Computed values

| Crystal | Space group | Functional | Result |
|---|---|---|---|
| BaSrIr2O6 | P3m1 | DFT (PBEsol) | cell volume V 142.9 Å³; number of formula units Z 1; volume per atom 14.29 Å³ |
| WC-type NbN | - | AM05 | cell volume (2 atoms) 21.18 Å³ |